DFT results

We ran DFT-r2SCAN on Mg$_{2}$Bi (I4/mmm) and found that its electron occupation of the 6s subshell per bismuth atom is 1.9, its centroid of the occupied Bi 6s PDOS (E$_{F}$ = 0) is -11.36 eV, its electron occupation of the 6p subshell per bismuth atom is 4.7 and its centroid of the occupied Bi 6p PDOS (E$_{F}$ = 0) is -2.89 eV.
When Sc$_{2}$TiRh$_{3}$ (Cmmm) is calculated with DFT-r2SCAN, the electron occupation of the 3d subshell per scandium atom is 1.8, the centroid of the occupied Sc 3d PDOS (E$_{F}$ = 0) is -2.94 eV, the electron occupation of the 3d subshell per titanium atom is 2.7, the centroid of the occupied Ti 3d PDOS (E$_{F}$ = 0) is -2.85 eV, the electron occupation of the 4d subshell per rhodium atom is 8.4 and the centroid of the occupied Rh 4d PDOS (E$_{F}$ = 0) is -3.26 eV.
When Sc$_{2}$Au$_{2}$Sn (P4/mbm) is calculated with DFT-r2SCAN, the electron occupation of the 3d subshell per scandium atom is 1.9, the centroid of the occupied Sc 3d PDOS (E$_{F}$ = 0) is -2.51 eV, the electron occupation of the 5d subshell per gold atom is 9.6, the centroid of the occupied Au 5d PDOS (E$_{F}$ = 0) is -5.52 eV, the electron occupation of the 5s subshell per tin atom is 1.5 and the centroid of the occupied Sn 5s PDOS (E$_{F}$ = 0) is -7.70 eV.
When K2TeSe4 (C2/m) is calculated with r2SCAN+rVV10, the electron occupation of the 3p subshell per potassium atom is 6.0, the mean energy of the filled potassium 3p states measured from the valence band edge is -13.78 eV, the electron occupation of the 5s subshell per tellurium atom is 1.9, the mean energy of the filled tellurium 5s states measured from the valence band edge is -10.79 eV, the electron occupation of the 5p subshell per tellurium atom is 3.8 and the mean energy of the filled tellurium 5p states measured from the valence band edge is -2.89 eV.
When MgGa$_{9}$Al$_{2}$ (P4/mmm) is calculated with DFT-r2SCAN, the electron occupation of the 4s subshell per gallium atom is 1.2, the centroid of the occupied Ga 4s PDOS (E$_{F}$ = 0) is -5.45 eV, the electron occupation of the 4p subshell per gallium atom is 2.0, the centroid of the occupied Ga 4p PDOS (E$_{F}$ = 0) is -4.32 eV, the electron occupation of the 3p subshell per aluminum atom is 1.8 and the centroid of the occupied Al 3p PDOS (E$_{F}$ = 0) is -4.97 eV.
When Fe$_{3}$Ir (Fm$\bar{3}$m) is calculated with DFT-r2SCAN, the electron occupation of the 3d subshell per iron atom is 6.7, the centroid of the occupied Fe 3d PDOS (E$_{F}$ = 0) is -2.79 eV, the electron occupation of the 5d subshell per iridium atom is 8.1 and the centroid of the occupied Ir 5d PDOS (E$_{F}$ = 0) is -3.33 eV.
When C$_{10}$H$_{10}$N$_{2}$S$_{6}$ (P$\bar{1}$) is calculated with r2SCAN+rVV10, the electron occupation of the 2p subshell per carbon atom is 2.7, the mean energy of the filled carbon 2p states measured from the valence band edge is -5.53 eV, the electron occupation of the 1s subshell per hydrogen atom is 0.7, the mean energy of the filled hydrogen 1s states measured from the valence band edge is -5.41 eV, the electron occupation of the 2p subshell per nitrogen atom is 3.2 and the mean energy of the filled nitrogen 2p states measured from the valence band edge is -6.86 eV.
When Ba$_{4}$Al$_{3}$Si$_{5}$ (P$\bar{6}$m2) is calculated with DFT-r2SCAN, the electron occupation of the 5p subshell per barium atom is 6.0, the centroid of the occupied Ba 5p PDOS (E$_{F}$ = 0) is -13.71 eV, the electron occupation of the 3p subshell per aluminum atom is 2.5, the centroid of the occupied Al 3p PDOS (E$_{F}$ = 0) is -3.07 eV, the electron occupation of the 3p subshell per silicon atom is 3.4 and the centroid of the occupied Si 3p PDOS (E$_{F}$ = 0) is -2.84 eV.